DFT results

PET-MAD-S 1.6+D3(BJ) (machine-learned potential) run on rhombohedral Sb2Se3 (R-3m) finished: cell volume V (hexagonal axes, Z = 3) = 405.9 Å³
PET-OMat-S (machine-learned potential) run on Ta10AgAu (No. 12) finished: unit cell volume (24 atoms) = 434.0 Å³, volume per atom = 18.08 Å³
PBE+D3(BJ) run on Rb4PCl (No. 187) finished: volume of the conventional unit cell = 212.7 Å³, number of atoms in the cell = 6
r2SCAN+D4 run on Lu2Te3 (R-3m) finished: unit cell volume (hexagonal axes, 15 atoms) = 499.2 Å³, volume per atom = 33.28 Å³
r2SCAN run on Cu3Cd2Zn2Al3Te8Se2 (No. 5) finished: cell volume = 1115 Å³, number of atoms in the cell = 40
PBEsol run on Heusler LiAg2In finished: volume of the unit cell (Z = 4) = 275.6 Å³
r2SCAN run on Ta2Pt3S8 (No. 55) finished: volume of the conventional unit cell (Z = 2) = 537.9 Å³
r2SCAN+rVV10 run on Sr3GaP3 (No. 64) finished: unit-cell volume = 1481 Å³, number of formula units Z = 8